First-principles data

SrHfWO6 [P-31c]; DFT (r2SCAN); unit cell volume (18 atoms) 261.5 Å³
PbSnSSe [No. 25]; DFT (PBEsol); unit cell volume (Z = 1) 106.2 Å³
magnesium iodide (MgI2) [No. 156]; rVV10; unit cell volume (Z = 3) 312.0 Å³; volume per atom 34.66 Å³
LiMgSb [No. 129]; r²SCAN+rVV10; volume of the conventional unit cell (6 atoms) 144.4 Å³; volume per atom 24.06 Å³